{"compound": "ζ′-Au₅Sn", "method": "DFT (r2SCAN)", "unit-cell volume (hexagonal axes) [Å³]": 331.1, "number of atoms in the cell": 18}
{"compound": "Pt₄In", "space_group": "Imma, orthorhombic", "method": "DFT (PBEsol)", "unit-cell volume (Z = 4) [Å³]": 320.6, "volume per atom [Å³]": 16.03}
{"compound": "MnCr₂GeSe₆", "space_group": "R3, rhombohedral", "method": "MACE-MPA-0 (machine-learned potential)", "unit-cell volume (hexagonal axes, 30 atoms) [Å³]": 633.8, "volume per atom [Å³]": 21.13}
{"compound": "HgZn2SeTe2", "space_group": "P3m1", "method": "DFT (PBEsol)", "unit-cell volume (Z = 1) [Å³]": 168.9}
{"compound": "ZnTa₃B₈", "space_group": "P6/mmm, hexagonal", "method": "DFT (PBEsol)", "unit-cell volume (12 atoms) [Å³]": 109.7}
{"compound": "Be₄As₂Te", "space_group": "I4̄m2, tetragonal", "method": "DFT (r2SCAN)", "unit-cell volume (Z = 2) [Å³]": 236.5}
{"compound": "Li₃Sb", "space_group": "P4/mmm, tetragonal", "method": "DFT (PBEsol)", "unit-cell volume (Z = 1) [Å³]": 71.68}
{"compound": "GaOF", "space_group": "P4₁2₁2, tetragonal", "method": "DFT (r2SCAN)", "unit-cell volume [Å³]": 133.8, "number of formula units Z": 4, "volume per atom [Å³]": 11.15}
{"compound": "Hg5S2Se3", "space_group": "Imm2", "method": "PET-MAD-S 1.6 (machine-learned potential)", "unit-cell volume [Å³]": 565.5, "number of formula units Z": 2}
{"compound": "LiTaAs₂", "space_group": "I4̄2d, tetragonal", "method": "r2SCAN+rVV10", "unit-cell volume (16 atoms) [Å³]": 398.7, "volume per atom [Å³]": 24.92}
{"compound": "spinel MnIn₂O₄", "method": "DFT (PBEsol)", "unit-cell volume [Å³]": 730.0, "number of atoms in the cell": 56}
{"compound": "Ca₆PdSb₂Au₃", "space_group": "Immm, orthorhombic", "method": "r2SCAN+D3(BJ)", "unit-cell volume (Z = 2) [Å³]": 588.9, "volume per atom [Å³]": 24.54}
{"compound": "BiSbTe₃", "space_group": "P3m1, trigonal", "method": "PBEsol+D3", "unit-cell volume [Å³]": 484.7, "number of atoms in the cell": 15}
{"compound": "LaFeSi₃", "space_group": "I4mm, tetragonal", "method": "LAK", "unit-cell volume [Å³]": 171.9, "number of atoms in the cell": 10, "volume per atom [Å³]": 17.19}
{"compound": "Hf2TeSe", "space_group": "P-6m2", "method": "r2SCAN+rVV10", "unit-cell volume (4 atoms) [Å³]": 84.32}
{"compound": "Hf4Si3Ge", "space_group": "Cmmm", "method": "DFT (LDA)", "unit-cell volume (16 atoms) [Å³]": 270.6, "volume per atom [Å³]": 16.91}
{"compound": "Al₂TeSe", "space_group": "R3m, rhombohedral", "method": "DFT (LDA)", "unit-cell volume (hexagonal axes) [Å³]": 324.0, "number of atoms in the cell": 12}
{"compound": "Mg₂Zn₄S₂Te₃Se", "space_group": "C2, monoclinic", "method": "DFT (r2SCAN)", "unit-cell volume (24 atoms) [Å³]": 615.3}
{"compound": "Cd5STe4", "space_group": "R3m", "method": "DFT (r2SCAN)", "unit-cell volume (hexagonal axes, 30 atoms) [Å³]": 994.6}
{"compound": "Pb4H6Cl10Si4", "space_group": "P-1", "method": "PET-MAD-S 1.6+D3(BJ) (machine-learned potential)", "unit-cell volume (Z = 1) [Å³]": 615.8}
{"compound": "MoCuAl₂", "space_group": "P4/mmm, tetragonal", "method": "EAM (force field)", "remark": "doubtful: it relaxed to a cell whose proportions differ from the given one's by over 8%", "unit-cell volume (4 atoms) [Å³]": 62.89}
{"compound": "MoNi₂Al", "space_group": "Fm3̄m, cubic", "method": "MACE-MPA-0 (machine-learned potential)", "unit-cell volume [Å³]": 206.5, "number of atoms in the cell": 16}
{"compound": "SrCuAlS₃", "space_group": "Cmcm, orthorhombic", "method": "r2SCAN+rVV10", "unit-cell volume (Z = 4) [Å³]": 445.4, "volume per atom [Å³]": 18.56}
{"compound": "Hg₂CdF₆", "space_group": "P6̄2m, hexagonal", "method": "r2SCAN+rVV10", "unit-cell volume (9 atoms) [Å³]": 110.0}
{"compound": "AlBP₂", "space_group": "Cm, monoclinic", "method": "DFT (LDA)", "unit-cell volume (24 atoms) [Å³]": 390.5}
{"compound": "SnGe₃I₈", "space_group": "R3̄m, rhombohedral", "method": "DFT (LDA)", "unit-cell volume (hexagonal axes, 36 atoms) [Å³]": 1245, "volume per atom [Å³]": 34.59}
{"compound": "Ho₃In₅", "space_group": "Cmcm, orthorhombic", "method": "DFT (r2SCAN)", "unit-cell volume (32 atoms) [Å³]": 807.4}
{"compound": "UAu₂Si₂", "space_group": "P4/nmm, tetragonal", "method": "BEEF-vdW", "remark": "not the ground state", "unit-cell volume (Z = 2) [Å³]": 193.2}
{"compound": "Ba2RuFeS6", "space_group": "Fm-3m", "method": "DFT (PBEsol)", "unit-cell volume [Å³]": 816.3, "number of atoms in the cell": 40, "volume per atom [Å³]": 20.41}
{"compound": "K2In7", "space_group": "P-3m1", "method": "DFT (r2SCAN)", "unit-cell volume [Å³]": 266.8, "number of formula units Z": 1}
{"compound": "CaMgP₂Se₆", "space_group": "R3, rhombohedral", "method": "r2SCAN+rVV10", "unit-cell volume (hexagonal axes, Z = 3) [Å³]": 762.2}
{"compound": "ThPt₂", "space_group": "I4/mmm, tetragonal", "method": "PET-MAD-S 1.6 (machine-learned potential)", "unit-cell volume [Å³]": 253.7, "number of atoms in the cell": 12}